Formula  Symmetry  Theory  Result
MnSb4Se7  C2/m  r2SCAN+rVV10  unit cell volume 636.5 Å³; number of atoms in the cell 24
Ga4SnSe7  Pc  HSE  unit cell volume 659.0 Å³; number of formula units Z 2
La8Ag2In  C2/m  r²SCAN  unit cell volume (Z = 2) 720.1 Å³
ReNb2WSe8  P-6m2  r2SCAN+rVV10  unit cell volume 256.4 Å³; number of atoms in the cell 12
GeH4  P212121  r2SCAN+rVV10  cell volume V (20 atoms) 251.8 Å³; volume per atom 12.59 Å³
Ti13Sn8N7  R3m  r²SCAN  unit cell volume (hexagonal axes) 1261 Å³; number of formula units Z 3
PdPtAgZn  I4/mmm  DFT-LDA  volume of the unit cell (16 atoms) 228.9 Å³
L12 Pt3Ga  -  HISS  volume of the unit cell (4 atoms) 58.61 Å³